Simulation summary

Nb5MoSi2 (space group P-4m2) by GGA-PBEsol => volume of the unit cell 126.7 Å³, number of formula units Z 1
BaV4O9 (space group Pmmn) by GGA-PBEsol => volume of the unit cell 328.1 Å³, number of atoms in the cell 28
Ba2Cu2MnO2Se2 (space group I4/mmm) by r²SCAN => volume of the unit cell 337.1 Å³, number of atoms in the cell 18, volume per atom 18.73 Å³
cubic perovskite potassium trifluoromagnesate by GGA-PBE => volume of the unit cell 66.46 Å³, number of formula units Z 1